DFT results

Within r2SCAN, the yttrium palladium antimonide YPd7Sb2 in I4/mmm, #139 is found to have a CIE L* of 80, a color coordinate a* of 1, a b* coordinate in CIELAB colour space of 2 and a chroma C* of 3. the cobalt copper arsenide CoCuAs in P4/nmm, #129 was studied in r2SCAN, where its CIE L* equals 73, its color coordinate a* equals 2, its b* coordinate in CIELAB colour space equals 2 and its chroma C* equals 3. the Au-Ga compound Au7Ga5 in P-1, #2 was studied in r2SCAN, where its CIE L* equals 88, its color coordinate a* equals -1, its b* coordinate in CIELAB colour space equals 5 and its chroma C* equals 5. the Rh-Pd-Zn compound Rh2PdZn3 in Cmmm, #65 was studied in r2SCAN, where its CIE L* equals 78, its color coordinate a* equals 0.00, its b* coordinate in CIELAB colour space equals 1 and its chroma C* equals 1. the palladium indium telluride Pd7InTe2 in I4/mmm, #139 was studied in r2SCAN, where its CIE L* equals 82, its color coordinate a* equals 2, its b* coordinate in CIELAB colour space equals 7 and its chroma C* equals 7. the Sc-Pd compound Sc2Pd3 in Cmcm, #63 was studied in r2SCAN, where its CIE L* equals 68, its color coordinate a* equals 1, its b* coordinate in CIELAB colour space equals 6 and its chroma C* equals 6. Y6SiTe5 in C2/m, #12 was studied in r2SCAN+rVV10, where its CIE L* equals 57, its color coordinate a* equals -3, its b* coordinate in CIELAB colour space equals -1 and its chroma C* equals 3. MgHfZn2 in P4/mmm was studied in r2SCAN, where its CIE L* equals 75, its color coordinate a* equals 2, its b* coordinate in CIELAB colour space equals -3 and its chroma C* equals 3. Within r2SCAN, CaNi4B4 in P42/n is found to have a CIE L* of 75, a color coordinate a* of 1, a b* coordinate in CIELAB colour space of 1 and a chroma C* of 2. Within r2SCAN, the Cu-Au-Zn compound CuAu5Zn4 in P4/mmm, #123 is found to have a CIE L* of 86, a color coordinate a* of 7, a b* coordinate in CIELAB colour space of 5 and a chroma C* of 9. the Tb-Ni-Sn compound Tb6Ni2Sn in Immm, #71 was studied in r2SCAN, where its CIE L* equals 77, its color coordinate a* equals 3, its b* coordinate in CIELAB colour space equals 1 and its chroma C* equals 3. the In-Ga-Bi compound In9GaBi2 in P4/mmm, #123 was studied in r2SCAN, where its CIE L* equals 93, its color coordinate a* equals 0.00, its b* coordinate in CIELAB colour space equals 0.00 and its chroma C* equals 0.00. Within r2SCAN, YSc2SnB in P4/mmm is found to have a CIE L* of 74, a color coordinate a* of 2, a b* coordinate in CIELAB colour space of -3 and a chroma C* of 4. Within r2SCAN, the Mg-Rh-In compound Mg3RhIn in C2/m, #12 is found to have a CIE L* of 79, a color coordinate a* of 0.00, a b* coordinate in CIELAB colour space of -2 and a chroma C* of 2. the Ni-Nb-Sn compound Ni2NbSn in Fm-3m, #225 was studied in r2SCAN, where its CIE L* equals 74, its color coordinate a* equals 0.00, its b* coordinate in CIELAB colour space equals -6 and its chroma C* equals 6. Within r2SCAN, the Ba-Zn-In compound Ba3Zn3In8 in Immm, #71 is found to have a CIE L* of 84, a color coordinate a* of 1, a b* coordinate in CIELAB colour space of 1 and a chroma C* of 1.